## ZnVO3 (space group #62)
r2SCAN+D3(BJ) results
cell volume V: 189.3 Å³
number of atoms in the cell: 20
volume per atom: 9.464 Å³

## Mg7Au2Sn (space group #139)
r²SCAN results
cell volume V: 434.6 Å³
number of atoms in the cell: 20

## FePd2Ag (space group #123)
PBEsol results
cell volume V: 57.48 Å³
number of formula units Z: 1

## ScNb3C4 (space group Cmmm)
r²SCAN results
conventional cell volume: 183.0 Å³
number of atoms in the cell: 16

## Hf2ZrNiSi4 (space group Pm)
PBEsol results
cell volume V (8 atoms): 127.3 Å³

## Sb4TeSe3Br4 (space group P3m1)
HSE06+D3 results
unit cell volume (12 atoms): 376.9 Å³
volume per atom: 31.40 Å³

## ordered Mg0.75Cd0.25O (space group #47)
LDA results
conventional cell volume (8 atoms): 80.66 Å³

## Ca2MoO4F (space group C2/m)
r2SCAN+U results
unit cell volume (Z = 2): 190.7 Å³

## rock salt mercuric selenide
r²SCAN results
unit-cell volume (8 atoms): 189.0 Å³

## SrCdO2 (space group R-3m)
PBEsol results
volume of the conventional unit cell (hexagonal axes, 12 atoms): 175.8 Å³
volume per atom: 14.65 Å³

## K2CdGeSe3S (space group #36)
HSE06 results
cell volume (Z = 4): 883.5 Å³

## TlMn(SeO4)2 (space group #12)
r²SCAN results
unit-cell volume (24 atoms): 381.6 Å³